Compound	Space group	Theory	Remark	Result
TiFe	P4mm	r²SCAN	the magnetic order is undecided	net moment per formula unit 0.81 μB
Cu₂Hg₂SnSe₅	C2	r²SCAN+rVV10	-	net magnetic moment 0.00 μB per formula unit
Hf₇TiO₁₆	P4̄2m	r²SCAN	-	total magnetic moment 0.00 μB per formula unit
LaNbVO6	C2	r²SCAN+U	-	net moment 1.00 μB/formula unit
La₈O₁₀F₃	R3̄m	r²SCAN	-	total magnetization 0.00 μB per formula unit
Mn₂Fe₃Pt₂Ni₃	P4/mmm	AM05	doubtful; another spin order may be lower	net magnetic moment 4.59 μB per formula unit
CoRh₂Pt	I4̄m2	r²SCAN	-	magnetic moment 2.95 μB per formula unit
TiZn₁₆Ge₇Si₈As₃₂	P4̄	r²SCANh	-	magnetic moment per formula unit 0.00 μB
Ba₁₂Al₁₄O₃₃	I4̄	r²SCAN	-	total magnetic moment per formula unit 0.00 μB
lithium vanadium disulfide	R3m	GGA-PBEsol	-	net moment 0.00 μB/formula unit
Lu2AcS4	Cmcm	r²SCAN	-	total spin moment 0.00 μB/formula unit
VFeNi₄	Cmmm	GGA-PBEsol	doubtful	net magnetic moment 0.00 μB per formula unit
Mn3Cu2Ag3	Immm	GGA-PBEsol	another spin order may be lower	total magnetization 11.83 μB per formula unit
Nb2O2F3	C2/c	r²SCAN	-	magnetic moment per formula unit 0.00 μB
ZrW₄Ti₃Si₈	Pm	r²SCAN	-	magnetic moment 0.44 μB/formula unit
Ca2MgIr2	Immm	r²SCAN	the magnetic order is undecided	magnetic moment 0.53 μB/formula unit
Fe₂O₂(TeO₃)	P1̄	r²SCAN+U	-	total magnetic moment 0.00 μB per formula unit
LiLaPt2O6	Pmn21	r²SCAN	-	magnetic moment per formula unit 0.00 μB
AgOsO₃	C2/m	r²SCAN	-	total magnetic moment 0.00 μB per formula unit
ZrTiBr3Cl3	P31m	r²SCAN+rVV10	-	net moment per formula unit 0.33 μB
K2TlTaS4	Ama2	r²SCAN+rVV10	-	magnetic moment 0.00 μB per formula unit
CoNi₂Ga	P4/mmm	r²SCAN	-	magnetic moment per formula unit 2.19 μB
Ba₄InTaO₈	Cmmm	r²SCAN	-	total spin moment 0.00 μB per formula unit
Mn₃Ru	P4/mmm	r²SCAN	-	net magnetic moment per f.u. 4.11 Bohr magnetons